Computed values

K2AgSnCl8 [P-1, #2] by r²SCAN+rVV10 → sizes of spin moments (with spin-orbit coupling, Ag) 0.38 μB
MnNiRhSn [I-4m2, #119] by r2SCAN → sizes of spin moments (with spin-orbit coupling, Mn) 3.91 μB, sizes of spin moments (with spin-orbit coupling, Ni) 0.55 μB, sizes of spin moments (with spin-orbit coupling, Rh) 0.36 μB, net spin moment (with spin-orbit coupling) 4.78 μB per formula unit
Pu2Cl5 [C2/c, #15] by r²SCAN+U → sizes of spin moments (with spin-orbit coupling, Pu) 4.99 μB, net spin moment (with spin-orbit coupling) 10.72 μB per formula unit
Sr2BiCrO6 [C2/m, #12] by r²SCAN+U → sizes of spin moments (with spin-orbit coupling, Cr) 2.43 μB, net spin moment (with spin-orbit coupling) 3.00 μB per formula unit
Li2CrUSe4 [P2/m, #10] by r2SCAN → sizes of spin moments (with spin-orbit coupling, Cr) 3.46 μB, sizes of spin moments (with spin-orbit coupling, U) 2.12 μB, net spin moment (with spin-orbit coupling) 5.90 μB per formula unit
PuSn2 [I4_1/amd, #141] by r2SCAN → sizes of spin moments (with spin-orbit coupling, Pu) 4.90 μB
BiMgIrO6 [P-31c] by r2SCAN → sizes of spin moments (with spin-orbit coupling, Ir) 0.73 μB
Cs2RbAmF6 [R-3m, #166] by r2SCAN → sizes of spin moments (with spin-orbit coupling, Am) 5.19 μB, net spin moment (with spin-orbit coupling) 5.83 μB per formula unit